formula & symmetry & theory & result \\
\hline
Ga3In2Bi5 & I-4m2, no. 119 & HSE12 & conventional cell volume 684.3 Å³; number of formula units Z 2; volume per atom 34.21 Å³ \\
AgHg(BF4)F6 & R-3 & r2SCAN+rVV10 & conventional cell volume (hexagonal axes) 972.7 Å³; number of formula units Z 6 \\
Cd4AsSe2I & Aem2, no. 39 & hybrid DFT (HSE06) & conventional cell volume 1003 Å³; number of formula units Z 4; volume per atom 31.35 Å³ \\
YSc2In2N5 & Imm2 & PET-MAD-S 1.6+D3(BJ) (machine-learned potential) & conventional cell volume 247.8 Å³; number of formula units Z 2 \\
MgCdSe2 & P-4m2, no. 115 & r2SCAN+rVV10 & conventional cell volume (4 atoms) 108.6 Å³; volume per atom 27.14 Å³ \\
Sr2YScAu4Zn4 & C2/m & DFT (PBEsol) & conventional cell volume 517.9 Å³; number of formula units Z 2; volume per atom 21.58 Å³ \\
RbCa2Cl5 & Immm, no. 71 & DFT (r2SCAN) & conventional cell volume (Z = 2) 434.8 Å³ \\
platinum ditelluride & P-3m1, no. 164 & PBE+D3(BJ) & conventional cell volume (Z = 1) 72.42 Å³ \\
ZrSi4C3Ge2 & P3m1, no. 156 & DFT (PBEsol) & conventional cell volume 140.7 Å³; number of atoms in the cell 10; volume per atom 14.07 Å³ \\
RbCoCrF6 & F-43m, no. 216 & r2SCAN+U & conventional cell volume 507.6 Å³; number of atoms in the cell 36; volume per atom 14.10 Å³ \\
Li4HgGeO4 & C2/m, no. 12 & DFT (PBE) & conventional cell volume 227.7 Å³; number of atoms in the cell 20 \\
Sc3HfZr2Ni6 & C2/m, no. 12 & DFT (PBEsol) & conventional cell volume 372.3 Å³; number of formula units Z 2 \\